Computed values

K2InAlSe4 (I-4) by r2SCAN+rVV10 -> volume 29.7 Å³ per atom